Simulation summary

Q: What does r2SCAN+rVV10 give for rhombohedral CsPmIn<sub>2</sub>Br<sub>6</sub> (space group R3) (remark: 4f levels left out)?
A: The formation energy relative to the convex hull is 76 meV/atom and the density is 4.25 g/cm³.

Q: What does r2SCAN+rVV10 give for triclinic C<sub>12</sub>H<sub>11</sub>NO<sub>7</sub> (space group P-1)?
A: The formation energy relative to the convex hull is 378 meV/atom, the cohesion energy is 4.92 eV per atom and the density is 1.59 g/cm³.

Task: estimate the r2SCAN+U result for tetragonal Tl<sub>2</sub>NpI<sub>2</sub>Cl<sub>4</sub> (space group I4/mmm).
Answer: formation energy relative to the convex hull 78 meV/atom and density 5.47 g/cm³

Q: What does r2SCAN+U give for rhombohedral Rb<sub>2</sub>PtNp<sub>3</sub>O<sub>12</sub> (space group R-3m)?
A: The formation energy relative to the convex hull is 39 meV/atom and the density is 6.75 g/cm³.

Task: estimate the r2SCAN meta-GGA result for monoclinic Ca<sub>3</sub>GaN<sub>3</sub> (space group P2<sub>1</sub>/c).
Answer: formation energy relative to the convex hull 16 meV/atom, cohesion energy 4.30 eV per atom and density 3.71 g/cm³

Q: What does r2SCAN+U give for Mn3VO6 (space group Cmc21)?
A: The formation energy relative to the convex hull is 44 meV/atom and the density is 4.46 g/cm³.

Q: What does r2SCAN meta-GGA give for rhombohedral K<sub>2</sub>TiSi<sub>3</sub>O<sub>9</sub> (space group R3)?
A: The formation energy relative to the convex hull is 5 meV/atom, the cohesion energy is 6.03 eV per atom and the density is 2.73 g/cm³.

Q: What does r2SCAN+rVV10 give for orthorhombic Rb<sub>2</sub>CuPS<sub>4</sub> (space group Fddd)?
A: The formation energy relative to the convex hull is 68 meV/atom, the cohesion energy is 3.57 eV per atom and the density is 3.11 g/cm³.

Task: estimate the r2SCAN meta-GGA result for CsK2Tl3F6 (space group C2/m).
Answer: formation energy relative to the convex hull 34 meV/atom, cohesion energy 3.52 eV per atom, density 5.94 g/cm³ and E<sub>form</sub> (SOC) -2.316 eV per atom

Q: What does r2SCAN+rVV10 give for monoclinic InSb<sub>3</sub>Se<sub>6</sub> (space group P2<sub>1</sub>/m)?
A: The formation energy relative to the convex hull is 12 meV/atom, the cohesion energy is 3.10 eV per atom, the density is 5.75 g/cm³ and the E<sub>form</sub> (SOC) is -0.373 eV per atom.

Task: estimate the r2SCAN meta-GGA result for trigonal TbDyO<sub>2</sub>Se (space group P3m1) (remark: 4f levels left out).
Answer: formation energy relative to the convex hull 0.0 meV/atom and density 8.28 g/cm³

Task: estimate the r2SCAN meta-GGA result for orthorhombic Ba<sub>2</sub>Sb<sub>2</sub>O<sub>5</sub> (space group Pnma).
Answer: formation energy relative to the convex hull 0.0 meV/atom, cohesion energy 4.87 eV per atom, density 5.28 g/cm³ and E<sub>form</sub> (SOC) -2.270 eV per atom

Task: estimate the r2SCAN+rVV10 result for Rb2TlIrCl6 (space group Pmmn).
Answer: formation energy relative to the convex hull 37 meV/atom, cohesion energy 3.42 eV per atom, density 4.42 g/cm³ and E<sub>form</sub> (SOC) -1.460 eV per atom

Task: estimate the r2SCAN+U result for rhombohedral Ba<sub>2</sub>Be<sub>2</sub>UO<sub>6</sub> (space group R-3m).
Answer: formation energy relative to the convex hull 37 meV/atom and density 6.43 g/cm³

Q: What does r2SCAN meta-GGA give for orthorhombic Ca<sub>2</sub>AgUS<sub>5</sub> (space group Cmc2<sub>1</sub>)?
A: The formation energy relative to the convex hull is 56 meV/atom, the cohesion energy is 4.71 eV per atom, the density is 4.53 g/cm³ and the E<sub>form</sub> (SOC) is -1.689 eV per atom.

Task: estimate the r2SCAN+rVV10 result for monoclinic C<sub>10</sub>H<sub>18</sub>O<sub>4</sub> (space group P2<sub>1</sub>/c).
Answer: formation energy relative to the convex hull 78 meV/atom, cohesion energy 4.50 eV per atom and density 1.34 g/cm³

Q: What does r2SCAN+U+rVV10 give for TlCdFe2Br8 (space group P1)?
A: The formation energy relative to the convex hull is 77 meV/atom, the density is 4.62 g/cm³ and the E<sub>form</sub> (SOC) is -0.766 eV per atom.

Task: estimate the r2SCAN+rVV10 result for RbTl3In2Br6 (space group C2/m).
Answer: formation energy relative to the convex hull 50 meV/atom, cohesion energy 2.85 eV per atom, density 5.36 g/cm³ and E<sub>form</sub> (SOC) -0.965 eV per atom

Task: estimate the r2SCAN+rVV10 result for orthorhombic BaGa<sub>2</sub>Te<sub>2</sub>Se<sub>2</sub> (space group Cccm).
Answer: formation energy relative to the convex hull 19 meV/atom, cohesion energy 3.76 eV per atom, density 5.09 g/cm³ and E<sub>form</sub> (SOC) -1.080 eV per atom

Q: What does r2SCAN meta-GGA give for LiBaGdS3 (space group Cmcm)?
A: The formation energy relative to the convex hull is 0.0 meV/atom, the cohesion energy is 4.98 eV per atom and the density is 4.56 g/cm³.

Task: estimate the r2SCAN+rVV10 result for CsPbMgCl6 (space group P312).
Answer: formation energy relative to the convex hull 106 meV/atom, cohesion energy 3.23 eV per atom, density 3.16 g/cm³ and E<sub>form</sub> (SOC) -1.695 eV per atom

Task: estimate the r2SCAN meta-GGA result for monoclinic Ga<sub>4</sub>NbO<sub>8</sub> (space group C2/m).
Answer: formation energy relative to the convex hull 32 meV/atom, cohesion energy 5.34 eV per atom and density 5.56 g/cm³

Task: estimate the r2SCAN+rVV10 result for Rb2NaRhBr6 (space group P-3m1).
Answer: formation energy relative to the convex hull 14 meV/atom, cohesion energy 3.14 eV per atom and density 4.12 g/cm³

Q: What does r2SCAN+rVV10 give for Bi(NO3)(SeO3) (space group C2/c)?
A: The formation energy relative to the convex hull is 0.0 meV/atom, the cohesion energy is 3.88 eV per atom, the density is 5.45 g/cm³ and the E<sub>form</sub> (SOC) is -0.803 eV per atom.

Task: estimate the r2SCAN+rVV10 result for monoclinic La<sub>3</sub>NTe<sub>3</sub> (space group C2/m).
Answer: formation energy relative to the convex hull 32 meV/atom, cohesion energy 5.45 eV per atom, density 6.13 g/cm³ and E<sub>form</sub> (SOC) -1.875 eV per atom

Q: What does r2SCAN+rVV10 give for In5AlCl8 (space group F-43m)?
A: The formation energy relative to the convex hull is 65 meV/atom, the cohesion energy is 3.16 eV per atom and the density is 3.09 g/cm³.

Q: What does r2SCAN meta-GGA give for orthorhombic ordered Cs<sub>0.75</sub>Na<sub>0.25</sub>Sn (space group Cmcm)?
A: The formation energy relative to the convex hull is 0.0 meV/atom, the cohesion energy is 2.42 eV per atom, the density is 4.25 g/cm³ and the E<sub>form</sub> (SOC) is -0.401 eV per atom.

Task: estimate the r2SCAN meta-GGA result for hexagonal ordered Ta<sub>1.5</sub>Nb<sub>0.5</sub>S<sub>3</sub> (space group P6<sub>3</sub>22).
Answer: formation energy relative to the convex hull 0.0 meV/atom, cohesion energy 6.08 eV per atom, density 7.47 g/cm³ and E<sub>form</sub> (SOC) -1.275 eV per atom

Task: estimate the r2SCAN+U result for SrGdCoO4 (space group I4mm).
Answer: formation energy relative to the convex hull 18 meV/atom and density 7.20 g/cm³

Task: estimate the r2SCAN+rVV10 result for monoclinic Ga<sub>2</sub>TeSe<sub>2</sub> (space group Cc).
Answer: formation energy relative to the convex hull 40 meV/atom, cohesion energy 3.35 eV per atom, density 5.30 g/cm³ and E<sub>form</sub> (SOC) -0.557 eV per atom

Task: estimate the r2SCAN+rVV10 result for rhombohedral Cs<sub>2</sub>RbAg<sub>3</sub>Sb<sub>2</sub> (space group R-3m).
Answer: formation energy relative to the convex hull 33 meV/atom, cohesion energy 2.57 eV per atom, density 5.36 g/cm³ and E<sub>form</sub> (SOC) -0.385 eV per atom

Task: estimate the r2SCAN+U+rVV10 result for monoclinic MnSn<sub>2</sub>O<sub>2</sub>Br<sub>2</sub> (space group C2/m).
Answer: formation energy relative to the convex hull 7 meV/atom, density 5.38 g/cm³ and E<sub>form</sub> (SOC) -1.376 eV per atom